| Crystal | Symmetry | System | Method | Remark | Result |
|---|---|---|---|---|---|
| CaNa2O12P4 | #125 | holes | HSE06 with spin–orbit coupling | - | thermoelectric power (TEP) at 600 K with doping of 1e+18 per cubic centimetre 659 uV/K; thermoelectric power (TEP) at 600 K with doping of 1e+19 per cubic centimetre 461 uV/K; thermoelectric power (TEP) at 600 K with doping of 1e+20 per cubic centimetre 267 uV/K; thermoelectric power (TEP) at 600 K with doping of 1e+21 per cubic centimetre 100 uV/K |
| AsIn4N2P | #82 | +3% (001) biaxial strain | optB88-vdW | - | atomic volume 21.5 A^3/atom |
| Y4SiCBi | Cmcm | - | r²SCAN | - | yttrium 4d density of states at the Fermi energy per eV per yttrium atom 0.85; silicon 3p density of states at the Fermi energy per eV per silicon atom 0.10; carbon 2p density of states at the Fermi energy per eV per carbon atom 0.070; bismuth 6s density of states at the Fermi energy per eV per bismuth atom 0.009; bismuth 6p density of states at the Fermi energy per eV per bismuth atom 0.049 |
| O17Sb2Sc2Sr7Ti4V2 | #139 | double counting: following, bands: pbesol, kelvin: 600 | PBEsol+DMFT at 600 K | - | relative DMFT spectral weight of the magnetic ions at the poorer gap edge (taken as 0 for no gap or a gap set by a wide band) 0.00 % |
| BaCo4LuO7 | #9 | - | r2SCAN+U | - | effective electron mass at 3° to the a* axis 13 m0 |
| GeRu3 | #123 | - | r2SCAN, harmonic | - | min. optical phonon freq. at Γ (DFT-r2SCAN, neg. if imag.) 142 cm^-1; highest optical phonon frequency at the Gamma point calculated with r2SCAN without LO/TO splitting 252 cm^-1; min. cell-doubling phonon freq. (r2SCAN, imaginary as negative) -32 cm^-1; r2SCAN most negative phonon frequency (0 if no imaginary modes) -32 cm^-1; ω_max (r2SCAN) 287 cm^-1 |
| ErKO2 | #166 | temperature: 600 K | r²SCAN | - | phonon frequency below which 50% of the heat is carried 88 cm^-1; phonon frequency below which 90% of the heat is carried 161 cm^-1 |
| Ca3Al3NbSi2O14 | P321 | La on Ca's site | r2SCAN with HSE06 band edges | further charges may be stable | ZPL for capture of a valence-band hole (initial charge state 0) 4.23 eV; Franck–Condon relaxation energy on hole trapping by the 0 charge state 1.19 eV; ⟨ħω⟩ (h⁺ capture, initial q = 0) 71 meV; Huang–Rhys factor S (lower bound, hole capture, q = 0) 16.7; crossing-point barrier for nonradiative multiphonon hole capture by the center in charge state 0 1.94 eV; photoluminescence peak energy for radiative recombination of a valence-band hole with the defect in charge state 0 3.04 eV |